Simulation summary

Mg15Ni14O32 (R32), temperature: 900
functional: r²SCAN+U
remark: without scattering by spins
lattice thermal conductivity along the most conductive direction at 900 K (BTE, r2SCAN+U): 3.69 W/(m·K)
average κ_L at 900 K without isotope scattering (r2SCAN+U, phonon BTE): 3.60 W/(m·K)
lattice thermal conductivity along the a axis at 900 K from the Boltzmann transport equation with r2SCAN+U: 3.55 W/(m·K)
r2SCAN+U phonon thermal conductivity in the b direction at 900 K from the Boltzmann transport equation: 3.55 W/(m·K)
κ_L along c at 900 K (r2SCAN+U, phonon BTE): 3.69 W/(m·K)